First-principles data

FePa₆Cl₁₅ in #139 | r2SCAN+U+rVV10 | electron mass (along c): 2.3 m_e
CsRb2CdCl5 in I4/mcm | r2SCAN+rVV10 | electron mass (in the ab plane): 0.58 m_e | electron mass (along c): 0.54 m_e
Sr(SeH)Br in #12 | r2SCAN+rVV10 | electron mass (at 5° from the normal to the ab plane): 0.51 m_e | electron mass (at 5° from a): 0.69 m_e | electron mass (along b): 0.70 m_e
α-lanthanum sulfide | r2SCAN+rVV10 | electron mass (along b): 0.51 m_e | electron mass (along c): 0.62 m_e | electron mass (along a): 0.78 m_e
AgSeS5 in P-1 | r2SCAN+rVV10 | electron mass (at 3° from [110]): 0.46 m_e | electron mass (at 25° from [1−1−1]): 3.5 m_e | electron mass (at 12° from [101]): 6.4 m_e
Tl2CeP2S7 in P21/c | r2SCAN+rVV10 | electron mass (along b): 13 m_e
Tl₂Ag₅F₁₂ in #2 | r²SCAN | electron mass (at 25° from [110]): 0.46 m_e | electron mass (at 17° from a): 0.62 m_e | electron mass (at 15° from the normal to the ab plane): 0.83 m_e
BaZn₂(AsO₄)₂ in #148 | r²SCAN | electron mass (in the ab plane): 0.36 m_e | electron mass (along c): 0.49 m_e
SmYBr₃ in #12 | r2SCAN+rVV10 | electron mass (along b): 0.96 m_e | electron mass (along c): 1.6 m_e | electron mass (normal to the bc plane): 33 m_e
Cm₄Se₇S in #1 | r²SCAN | electron mass (at 3° from a): 0.35 m_e | electron mass (at 3° from b): 0.41 m_e | electron mass (along c): 0.61 m_e
LiTlPo in #129 | r2SCAN+rVV10 | electron mass (in the ab plane): 0.35 m_e | electron mass (along c): 0.14 m_e
Sr2CoPdO6 in P-1 | r2SCAN+U | electron mass (at 14° from [1−10]): 3.6 m_e | electron mass (at 19° from [110]): 13 m_e | electron mass (at 10° from c): 31 m_e
Ca₂MnIrO₆ in #11 | r2SCAN+U | electron mass (at 6° from [10−1]): 1.1 m_e | electron mass (along b): 3.2 m_e | electron mass (at 3° from [101]): 5.9 m_e
RbK₄CuO₂Se in #123 | r2SCAN+rVV10 | electron mass (in the ab plane): 1.4 m_e | electron mass (along c): 1.0 m_e
LiBrF₄ in #82 | r²SCAN | electron mass (in the ab plane): 2.2 m_e | electron mass (along c): 4.3 m_e
Li₇Co₃Mn₂O₁₂ in #12 | r2SCAN+U | electron mass (at 3° from a): 5.1 m_e | electron mass (along b): 5.2 m_e | electron mass (at 3° from the normal to the ab plane): 16 m_e
SrHfN₂ in #129 | r²SCAN | electron mass (in the ab plane): 0.24 m_e
CsCrUS4 in P-1 | r2SCAN+rVV10 | electron mass (at 9° from [1−10]): 2.3 m_e | electron mass (at 10° from [110]): 5.0 m_e | electron mass (at 3° from the normal to the ab plane): 15 m_e
KAgMnBr4 in P21/m | r2SCAN+U+rVV10 | electron mass (along b): 0.36 m_e | electron mass (at 17° from a): 0.37 m_e | electron mass (at 17° from the normal to the ab plane): 0.40 m_e
RbAuUSeS₂ in #63 | r2SCAN+rVV10 | electron mass (along a): 2.0 m_e | electron mass (along c): 2.8 m_e
Ca(SH)Br in #186 | r2SCAN+rVV10 | electron mass (in the ab plane): 0.72 m_e | electron mass (along c): 1.6 m_e
Bi3SeCl7 in P3m1 | r2SCAN+rVV10 | electron mass (in the ab plane): 0.39 m_e | electron mass (along c): 5.3 m_e
Na2HgGeO4 in Pmn21 | r²SCAN | electron mass (along a): 0.27 m_e | electron mass (along c): 0.40 m_e | electron mass (along b): 0.44 m_e
KAg4F7 in Cm | r²SCAN | electron mass (along b): 6.3 m_e | electron mass (at 4° from [10−1]): 8.5 m_e
As₂Te₂O₉ in #9 | r²SCAN | electron mass (at 19° from a): 0.67 m_e | electron mass (along b): 0.83 m_e | electron mass (at 19° from the normal to the ab plane): 2.0 m_e
CuGaSeS in Cc | r²SCAN | electron mass (normal to the ab plane): 0.14 m_e | electron mass (along a): 0.15 m_e | electron mass (along b): 0.15 m_e
MgCdZn₂O₄ in #121 | r²SCAN | electron mass (in the ab plane): 0.24 m_e | electron mass (along c): 0.23 m_e
Rb₄PbO₃ in #61 | r²SCAN | electron mass (along a): 0.71 m_e | electron mass (along c): 1.1 m_e | electron mass (along b): 1.1 m_e
chalcopyrite silver gallium selenide | r2SCAN+rVV10 | electron mass (in the ab plane): 0.11 m_e | electron mass (along c): 0.10 m_e
Na₂ZrSiO₅ in #14 | r²SCAN | electron mass (at 9° from c): 0.75 m_e | electron mass (along b): 0.80 m_e | electron mass (at 9° from the normal to the bc plane): 0.88 m_e
Rb₃SmSc₂Te₆ in #12 | r2SCAN+rVV10 | electron mass (along b): 0.55 m_e | electron mass (at 3° from a): 0.56 m_e | electron mass (at 3° from the normal to the ab plane): 1.0 m_e
MgSnF₄ in #15 | r²SCAN | electron mass (at 9° from a): 0.52 m_e | electron mass (at 9° from the normal to the ab plane): 0.65 m_e | electron mass (along b): 0.68 m_e